According to HSE03, Zn2AgSc (Fm-3m, No. 225) has a lowest optical phonon at the zone centre (negative if imaginary) of 123.4 cm⁻¹. At the PBEsol level, Sc2YGaN4 (R3m) shows a lowest optical phonon at the zone centre (negative if imaginary) of 92.29 cm⁻¹, a mean electronic relative permittivity of 10.45 and a long-wavelength refractive index (mean over directions) of 3.232. At the PET-OMat-S (machine-learned potential) level, ordered LiTa0.5Nb0.5O3 (Amm2, No. 38) shows a lowest optical phonon at the zone centre (negative if imaginary) of 102.2 cm⁻¹, a mean lattice thermal conductivity at 300 K of 4.104 W/(m K) and a mean lattice thermal conductivity at 300 K with a single isotope of each element of 4.134 W/(m K). At the r2SCAN level, α-VSr2O4 (+2% (001) biaxial strain) shows a lowest optical phonon at the zone centre (negative if imaginary) of 120.8 cm⁻¹. At the MACE-MPA-0 (machine-learned potential) level, NbHf2Ge2 (P4/mbm, No. 127) shows a lowest optical phonon at the zone centre (negative if imaginary) of 64.41 cm⁻¹. According to r2SCAN, AlHfTi6 (P-6m2, No. 187) (under biaxial strain of +1% in the (0001) plane, other dimensions fixed) has a lowest optical phonon at the zone centre (negative if imaginary) of 86.36 cm⁻¹. According to EAM (force field), beta-tungsten (+0.5% [110] uniaxial strain) has a lowest optical phonon at the zone centre (negative if imaginary) of 90.93 cm⁻¹. According to vdW-DF, SbInS3 (R3c, No. 161) has a lowest optical phonon at the zone centre (negative if imaginary) of 44.00 cm⁻¹. At the LDA level, AlB2-type zirconium diboride ([11-20], [1-100] shear strain component = +6.75%) shows a lowest optical phonon at the zone centre (negative if imaginary) of 438.7 cm⁻¹. According to PET-MAD-S 1.6 (machine-learned potential), yttrium(III) selenide (Y2Se3) (R-3c, No. 167) has a lowest optical phonon at the zone centre (negative if imaginary) of 62.35 cm⁻¹, a mean lattice thermal conductivity at 300 K of 3.323 W/(m K), a lattice thermal conductivity across the c axis at 300 K of 2.879 W/(m K), a lattice thermal conductivity along the c axis at 300 K of 4.210 W/(m K) and a mean lattice thermal conductivity at 300 K with a single isotope of each element of 3.359 W/(m K). At the PBEsol level, theta-tantalum nitride (P-6m2, No. 187) shows a lowest optical phonon at the zone centre (negative if imaginary) of 532.5 cm⁻¹. According to PBEsol, LaFeCoP2 (I-4m2) has a lowest optical phonon at the zone centre (negative if imaginary) of 124.4 cm⁻¹.